Computed values

Q: What does r²SCAN + spin-orbit coupling give for holes in ErB2C2 [P4/mbm] (remark: The undoped crystal's own electrons and holes change the coefficient by 10 μV/K or more up to 10²¹ per cm³ at 300 K, up to 10²¹ at 600 K and up to 10²¹ at 900 K, and the second set's often at heavier doping and lower temperature too. Those values, of which some even have their sign reversed, hang on the overlap, and on giving electrons and holes the same relaxation time. r2SCAN can close a real gap. In the DFT code and without spin-orbit coupling, HSE06 gives these bands no gap)?
A: The thermoelectric power at 900 K and a carrier density of 1e+18 cm⁻³ is -13 uV/K, the thermoelectric power at 900 K and a carrier density of 1e+19 cm⁻³ is -13 uV/K, the thermoelectric power at 900 K and a carrier density of 1e+20 cm⁻³ is -13 uV/K and the thermoelectric power at 900 K and a carrier density of 1e+21 cm⁻³ is -14 uV/K.